compound, symmetry, theory, result
GaAs, P63/mmc, GFN1-xTB (tight binding), cell volume V 79.22 Å³; number of atoms in the cell 4
LiMnNiGe, F-43m, r2SCAN meta-GGA, cell volume V (16 atoms) 196.6 Å³; volume per atom 12.29 Å³
strontium copper germanide (Sr2CuGe2), C2/m, DFT (PBEsol), cell volume V 490.5 Å³; number of atoms in the cell 20; volume per atom 24.53 Å³
Fe4Ga3Ge, P4/mmm, SevenNet-l3i5 (machine-learned potential), cell volume V (Z = 1) 97.68 Å³